Crystal	Symmetry	Functional	Tuned fraction of short-range exact exchange [%]	Spread of the Wannier function used for tuning [Å²]
TiSn9O20	C2/m	an optimally tuned hybrid (PBE-based)	23.7	0.94
BaCuScS3	Cmcm	an optimally tuned hybrid (PBE-based)	29.9	2.45